DFT results

Formula & Symmetry & Method & Real permittivity ε′ at 633 nm & Imaginary part of the dielectric function at 633 nm \\
\hline
orthorhombic titanium chromium boride (TiCr$_{2}$B$_{4}$) & Immm & r²SCAN & -0.54 & 21 \\
hexagonal Y$_{3}$IrAgAuIn$_{3}$ & P-6 & r²SCAN & -2.6 & 21 \\
orthorhombic Ba-Ag-Sn compound Ba$_{4}$Ag$_{3}$Sn & Pmm2 & r²SCAN & -3.4 & 10 \\
tetragonal gadolinium boride (GdB$_{4}$) & P4/mbm & r²SCAN & 1.7 & 9.4 \\
hexagonal Pr-Re compound PrRe$_{2}$ & P6$_{3}$/mmc & r²SCAN & -4.6 & 29 \\
trigonal Ca-Sc-Cu-Ga compound CaScCu$_{2}$Ga$_{2}$ & P-3m1 & r²SCAN & 1.7 & 16 \\
rhombohedral La-Ni-Zn compound LaNi$_{2}$Zn & R-3m & r²SCAN & -2.1 & 20 \\
A15 Zr$_{3}$Sn & - & r²SCAN & -5.0 & 19 \\
tetragonal Sr-Ti-Rh compound SrTiRh & P4/nmm & r²SCAN & 0.94 & 15 \\
CrCuGa2 & P4/mmm & r²SCAN & 13 & 27 \\
tetragonal Ti-Mn-Fe compound Ti$_{2}$MnFe & P4/mmm & r²SCAN & 3.7 & 16 \\
hexagonal Mn$_{3}$Ge & - & r²SCAN & 2.0 & 19 \\